Simulation summary

When Bi3InS6 (R3m) is calculated with r2SCAN+rVV10, the S_vib(50 K) is 61 J/(mol K), the S_vib(100 K) is 149 J/(mol K), the S_vib(200 K) is 284 J/(mol K), the S_vib(298 K) is 375 J/(mol K), the S_vib(600 K) is 544 J/(mol K) and the S_vib(1000 K) is 671 J/(mol K).
We ran r2SCAN+rVV10 on Cu2GeTe3 (Imm2, no. 44) and found that its S_vib(50 K) is 39.6 J/(mol K), its S_vib(100 K) is 99.0 J/(mol K), its S_vib(200 K) is 186.6 J/(mol K), its S_vib(298 K) is 242.4 J/(mol K), its S_vib(600 K) is 345.0 J/(mol K) and its S_vib(1000 K) is 421.2 J/(mol K). In the lab, Cu2GeTe3 (phase not stated) shows a standard entropy of 236 J/(mol K) (298 K, EMF).
We ran r2SCAN+rVV10 on ZnMnAl4Se8 (P-4, no. 81) and found that its S_vib(50 K) is 56 J/(mol K), its S_vib(100 K) is 160 J/(mol K), its S_vib(200 K) is 330 J/(mol K), its S_vib(298 K) is 452 J/(mol K), its S_vib(600 K) is 683 J/(mol K) and its S_vib(1000 K) is 860 J/(mol K).
When Ba2Sr2P2O (I4/mmm, no. 139) is calculated with r2SCAN+rVV10, the S_vib(50 K) is 42.0 J/(mol K), the S_vib(100 K) is 107.8 J/(mol K), the S_vib(200 K) is 204.4 J/(mol K), the S_vib(298 K) is 268.1 J/(mol K), the S_vib(600 K) is 386.4 J/(mol K) and the S_vib(1000 K) is 474.6 J/(mol K).
We ran r2SCAN+U on Cu2NiMn3O8 (R-3m, no. 166) and found that its S_vib(50 K) is 11 J/(mol K), its S_vib(100 K) is 52 J/(mol K), its S_vib(200 K) is 157 J/(mol K), its S_vib(298 K) is 252 J/(mol K), its S_vib(600 K) is 465 J/(mol K) and its S_vib(1000 K) is 636 J/(mol K).
We ran DFT (r2SCAN) on Cd3O2S (Cc, no. 9) and found that its S_vib(50 K) is 32.4 J/(mol K), its S_vib(100 K) is 74.4 J/(mol K), its S_vib(200 K) is 141.0 J/(mol K), its S_vib(298 K) is 190.8 J/(mol K), its S_vib(600 K) is 288.6 J/(mol K) and its S_vib(1000 K) is 363.0 J/(mol K).
When Ta2FePtSn2 (I-42d) is calculated with DFT (r2SCAN), the S_vib(50 K) is 17.4 J/(mol K), the S_vib(100 K) is 64.2 J/(mol K), the S_vib(200 K) is 144.6 J/(mol K), the S_vib(298 K) is 199.2 J/(mol K), the S_vib(600 K) is 300.6 J/(mol K) and the S_vib(1000 K) is 376.2 J/(mol K).
When AgCrO2 (P2/c, no. 13) is calculated with r2SCAN+U, the S_vib(50 K) is 6.8 J/(mol K), the S_vib(100 K) is 22.0 J/(mol K), the S_vib(200 K) is 53.2 J/(mol K), the S_vib(298 K) is 80.4 J/(mol K), the S_vib(600 K) is 140.4 J/(mol K) and the S_vib(1000 K) is 188.8 J/(mol K).